Computed values

crystal, symmetry, theory, formation energy [eV per atom]
K₂NaCrF₆, Fm-3m, DFT-PBE, -2.8
C₅H₅NBrCl, P2₁/m, r²SCAN+D4, -0.1
Li5Ni2CrO4F4, C2/m, r²SCAN+U, -2.5
MgCo₃B₂, P6/mmm, DFT-PBE, -0.3
ZrHfCN, P4/mmm, DFT-r2SCAN, -1.6
ZnAu₂Br₄, Ima2, DFT-r2SCAN, -0.5
Ag₃CuF₆, P-31c, r²SCAN+rVV10, -1.4
SnPO₃F, P-3, r²SCAN+rVV10, -2.2